Computed values

r2SCAN+U gives triclinic Fe7O2F14 (P-1, triclinic) a total magnetic moment per atom of 0.52 μ_B/atom.

DFT-r2SCAN gives rhombohedral Ga3GdO6 (R3, rhombohedral) (-2.4% strain applied along the [0001] axis) a total magnetic moment per atom of 0.70 μ_B/atom.

r2SCAN + SOC predicts that orthorhombic BiY2SbO8 (Cmmm, orthorhombic) has a valence-band spin-splitting energy of 0.00 meV, a valence-band spin-splitting strength αv of 0.00 eV Å, a spin splitting ΔCB of 0.00 meV and a spin-splitting coefficient αCB of 0.00 eV Å.

CCSD(T) embedded in RPA+ gives Si interstitial migration in bixbyite Y2O3 (q=+4) (remark: this method missed its lab check) a migration energy Em for 3D transport of 3.09 eV.

r2SCAN with HSE06 band edges gives the point defect In(Zn) in 2H-ZnS (Δμ at the growth limit of lowest defect ΔHf) an E_f(q = +1, EF = E_VBM) of -1.48 eV and an E_f(q = -1, EF = E_VBM) of 4.64 eV.

r2SCAN+rVV10 gives La6SiP2Te3 (C2/m) a 5d-projected electron count per La site in the occupied bands of 2.0, a 4f-projected electron count per La site in the occupied bands of 0.2, a mean energy of the filled lanthanum 4f states measured from the Fermi level of -2.12 eV, a 3p-projected electron count per Si site in the occupied bands of 3.0, a mean energy of the filled silicon 3p states measured from the Fermi level of -1.28 eV and a 3p-projected electron count per P site in the occupied bands of 3.8.

r2SCAN with HSE06 band edges predicts that the point defect Ti(i) in triclinic TiHf7O16 (P1, triclinic) (remark: further charges may be stable) has a spectral width of the emission at T = 300 K (h⁺ capture, initial q = +3) of 0.66 eV.

r2SCAN+rVV10 gives rhombohedral HgRb4As2 (R-3m, rhombohedral) an electric field gradient Vzz at As of 14.7 ×10²¹ V/m², an EFG asymmetry parameter η at the As site of 0.00, a size of the As NMR quadrupolar coupling CQ of 111 MHz and a maximum arsenic nuclear quadrupole resonance (NQR) frequency of 55.4 MHz.

DFT-r2SCAN gives a (112)-oriented surface of orthorhombic MoV2Ti (Immm, orthorhombic) a surface energy per unit area of 2.38 J m-2.

r2SCAN with HSE06 band edges gives the point defect Ge(Zr) in polar orthorhombic ZrO2 (Δμ at the growth limit of lowest defect ΔHf) an E_f(q = +2, EF = E_VBM) of -0.25 eV, an E_f(q = +1, EF = E_VBM) of 0.63 eV, an E_f(q = 0, EF = E_VBM) of 1.52 eV, an E_f(q = -1, EF = E_VBM) of 5.58 eV and an E_f(q = -2, EF = E_VBM) of 9.13 eV.

r2SCAN+U gives a (010)-oriented surface of triclinic MoCuF6 (P-1, triclinic) (F termination above F and F, from the bulk band edges) a conduction band minimum below the vacuum level of 6.60 eV.

r2SCAN + SOC predicts that hole transport in monoclinic ZnBi2O4 (C2/m, monoclinic) has a 900 K Seebeck coefficient when doped to 1e+18 carriers per cubic centimeter of 715 μV K⁻¹, a 900 K Seebeck coefficient when doped to 1e+19 carriers per cubic centimeter of 517 μV K⁻¹, a 900 K Seebeck coefficient when doped to 1e+20 carriers per cubic centimeter of 323 μV K⁻¹ and a 900 K Seebeck coefficient when doped to 1e+21 carriers per cubic centimeter of 156 μV K⁻¹.